Calculated properties

Formula	Symmetry	Method	Remark	Result
Fe₃TiO₆	P1	r2SCAN+U	-	unit cell volume 211.6 Å³; number of formula units Z 2
rhombohedral AlBiO₃	-	DFT (PBE)	-	unit-cell volume (hexagonal axes, 30 atoms) 345.9 Å³
CoNi₂Ag₃Al₆	Pm	MACE-MPA-0 (machine-learned potential)	-	unit cell volume 169.7 Å³; number of formula units Z 1
Rb2S	Pnma	r2SCAN+rVV10	-	unit cell volume (Z = 4) 409.0 Å³
TiW₃	R-3m	r2SCAN meta-GGA	-	cell volume (hexagonal axes) 190.0 Å³; number of atoms in the cell 12
Cs₄NpPu₃Se₈	R-3m	r2SCAN+rVV10	-	unit cell volume (hexagonal axes, 48 atoms) 1620 Å³; volume per atom 33.74 Å³
BaNi₃O₄	Cmmm	DFT (PBEsol)	not the ground state	conventional cell volume (16 atoms) 228.5 Å³; volume per atom 14.28 Å³
Sc₂In	P6₃/mmc	AM05	-	cell volume V (6 atoms) 135.2 Å³; volume per atom 22.54 Å³
NdIrSi₃	I4mm	DFT (PBE)	-	cell volume 179.0 Å³; number of formula units Z 2
NaLiClBr	R3m	PET-MAD-S 1.6 (machine-learned potential)	-	cell volume V (hexagonal axes) 255.5 Å³; number of formula units Z 3; volume per atom 21.30 Å³
Al2NP	Pmn21	DFT (PBEsol)	-	unit cell volume (8 atoms) 116.6 Å³
Mg₂(OH)₃Br	P2₁/m	DFT (PBE)	-	cell volume V 228.6 Å³; number of atoms in the cell 18